DFT results

## hexagonal SrMg$_2$Rh$_3$ [P6/mmm]
r2SCAN results
unit cell volume: 112.6 Å³
number of atoms in the cell: 6

## MgSnSe2 [P4/nmm]
PET-OMAD-S (machine-learned potential) results
unit cell volume (16 atoms): 377.4 Å³

## AgCuH₂O₂ [P4̄m2]
MACE-MPA-0 (machine-learned potential) results
unit cell volume: 62.93 Å³
number of atoms in the cell: 6

## trigonal MgCdZnO$_3$ [P$\bar{3}$m1]
HSE06 results
unit cell volume: 127.9 Å³
number of formula units Z: 2
volume per atom: 10.66 Å³

## rhombohedral CuAu$_6$In$_3$ [R$\bar{3}$]
r2SCAN results
unit cell volume (hexagonal axes): 1135 Å³
number of atoms in the cell: 60

## orthorhombic InGa$_2$N$_2$As [Imm2]
HSE06 results
unit cell volume: 191.1 Å³
number of formula units Z: 2
volume per atom: 15.92 Å³

## tetragonal BaZn$_4$Ge$_2$Si [P4/mmm]
PBEsol results
unit cell volume (Z = 1): 153.0 Å³

## monoclinic CdCrMnO$_4$ [C2/c]
PET-OMat-S (machine-learned potential) results
unit cell volume (Z = 4): 342.6 Å³